Simulation summary

## Ga4SnSb2Te (I-42m), start: r²SCAN
G0W0 from r²SCAN results
least direct gap by G0W0 from r2SCAN: 0.85 eV
excess of the least direct gap over the band gap by G0W0 from r2SCAN: 0.00 eV